DFT results

[DFT (r2SCAN)] La2Fe3Sn5 (C2/m): E_hull = 185 meV/atom, atomisation energy per atom = 4.08 eV/atom, DOS(EF) = 0.43 per eV per atom, band value of the electronic specific heat coefficient = 10.1 mJ/(mol K²), density ρ = 7.58 g cm⁻³, energy of formation including the spin-orbit interaction = -0.264 eV/atom
[DFT (r2SCAN)] Nb4W3 (Cm): E_hull = 15 meV/atom, atomisation energy per atom = 7.13 eV/atom, DOS(EF) = 0.75 per eV per atom, band value of the electronic specific heat coefficient = 12.39 mJ/(mol K²), density ρ = 12.9 g cm⁻³, energy of formation including the spin-orbit interaction = -0.025 eV/atom
[r²SCAN+rVV10] monoclinic K₂Ce₂CrSe₆ (C2/m): E_hull = 88 meV/atom, atomisation energy per atom = 4.36 eV/atom, DOS(EF) = 0.96 per eV per atom, band value of the electronic specific heat coefficient = 24.9 mJ/(mol K²), density ρ = 4.44 g cm⁻³
[DFT (r2SCAN)] tetragonal Sr₂Zn₃Ga₄Sn (P4̄m2): E_hull = 47 meV/atom, atomisation energy per atom = 2.66 eV/atom, DOS(EF) = 0.27 per eV per atom, band value of the electronic specific heat coefficient = 6.5 mJ/(mol K²), density ρ = 6.02 g cm⁻³, energy of formation including the spin-orbit interaction = -0.399 eV/atom
[DFT (r2SCAN)] B2 ScCu: E_hull = 0.0 meV/atom, atomisation energy per atom = 4.23 eV/atom, DOS(EF) = 0.62 per eV per atom, band value of the electronic specific heat coefficient = 2.92 mJ/(mol K²), density ρ = 5.32 g cm⁻³
[DFT (r2SCAN)] ScPdZn (I4mm): E_hull = 28 meV/atom, atomisation energy per atom = 3.91 eV/atom, DOS(EF) = 0.37 per eV per atom, band value of the electronic specific heat coefficient = 2.58 mJ/(mol K²), density ρ = 7.25 g cm⁻³
[DFT (r2SCAN)] hexagonal Ti₂PdAuAl₂ (P6̄m2): E_hull = 33 meV/atom, atomisation energy per atom = 4.63 eV/atom, DOS(EF) = 0.44 per eV per atom, band value of the electronic specific heat coefficient = 6.18 mJ/(mol K²), density ρ = 7.87 g cm⁻³, energy of formation including the spin-orbit interaction = -0.638 eV/atom
[DFT (r2SCAN)] Hf7Bi (I4/mmm): E_hull = 57 meV/atom, atomisation energy per atom = 5.87 eV/atom, DOS(EF) = 0.92 per eV per atom, band value of the electronic specific heat coefficient = 17.36 mJ/(mol K²), density ρ = 13.4 g cm⁻³, energy of formation including the spin-orbit interaction = -0.009 eV/atom